Calculated properties

Within r2SCAN+rVV10, Ba2MgPoO6 (Fm-3m) is found to have a unit cell volume (Z = 4) of 564.0 Å³ and a volume per atom of 14.10 Å³. GaAlN2 (R-3m) was studied in mBEEF, where its volume of the conventional unit cell (hexagonal axes, 12 atoms) equals 104.7 Å³ and its volume per atom equals 8.723 Å³. K₂Al₂Te₃S (C2) was studied in r2SCAN+rVV10, where its volume of the unit cell equals 522.2 Å³, its number of formula units Z equals 2 and its volume per atom equals 32.64 Å³. Within rev-vdW-DF2, NbOBr₂ (Cm) is found to have a unit cell volume (16 atoms) of 364.3 Å³. Within vdW-DF2, ZrSn₂Se₆ (C2/m) is found to have a unit cell volume of 532.5 Å³ and a number of formula units Z of 2. BaZnBO3F (P-6) was studied in LDA, where its unit-cell volume (7 atoms) equals 89.99 Å³. Within r2SCAN+SOC, NaSnS2 (R-3m) is found to have a volume of the unit cell (hexagonal axes) of 263.9 Å³, a number of formula units Z of 3 and a volume per atom of 21.99 Å³. SrMnOSe (P21/m) was studied in r2SCAN, where its unit cell volume equals 178.5 Å³ and its number of atoms in the cell equals 8.